According to HSE06, Zr3HfO8 [I-42m] has a cell volume V of 266.3 Å³ and a number of formula units Z of 2.
At the rev-vdW-DF2 level, AsI2 [P-1] (remark: doubtful) shows a cell volume V (Z = 2) of 221.6 Å³.
At the PBE level, U3Si2 [Pbam] shows a cell volume V (Z = 2) of 192.7 Å³ and a volume per atom of 19.27 Å³.
At the r²SCAN level, TiSnPb2O6 [R3m] shows a cell volume V (hexagonal axes) of 391.8 Å³, a number of formula units Z of 3 and a volume per atom of 13.06 Å³.
At the PET-MAD-S 1.6 (machine-learned potential) level, MgSnGe2N4 [Cm] shows a cell volume V of 213.4 Å³, a number of formula units Z of 2 and a volume per atom of 13.34 Å³.
At the EAM (force field) level, Ni3Au [I4/mmm] shows a cell volume V of 197.9 Å³, a number of atoms in the cell of 16 and a volume per atom of 12.37 Å³.
At the GFN1-xTB (tight binding) level, WZrS4 [P-6m2] (remark: doubtful: it relaxed to a cell whose proportions differ from the given one's by over 8%) shows a cell volume V (Z = 1) of 114.2 Å³.
According to r²SCAN+U, Mn2GeWO6 [P-1] has a cell volume V (Z = 2) of 223.6 Å³ and a volume per atom of 11.18 Å³.